First-principles data

According to DFT (r2SCAN), Co7Rh (space group Fm-3m) has a calculated electronic band gap of 0.00 eV.
At the DFT (r2SCAN) level, tetragonal Pd-Pt-Zn compound PdPt2Zn (space group P4/mmm) shows a mean Bader atomic volume of palladium of 14.4 Å^3, a mean Bader atomic volume of platinum of 17.2 Å^3 and a mean Bader atomic volume of zinc of 9.8 Å^3.
According to hybrid DFT (HSE06), interstitial Te in skippenite (Bi2TeSe2) (space group R-3m) (remark: further charges may be stable) has a (4+/0) charge transition level above the VBM of 0.64 eV and a (4+/0) charge transition level below the CBM of 0.55 eV.
At the DFT (r2SCAN) level, FePd2Cu5 (space group Pbam) shows a zz component of the Fe electric-field-gradient tensor in its principal axis system of 3.52 ×10²¹ V/m², an EFG asymmetry (Fe) of 0.02, a zz component of the Pd electric-field-gradient tensor in its principal axis system of -1.40 ×10²¹ V/m², an EFG asymmetry (Pd) of 0.54, a Pd NQCC (absolute value) of 22.3 MHz and a highest NQR transition frequency for Pd of 6.36 MHz.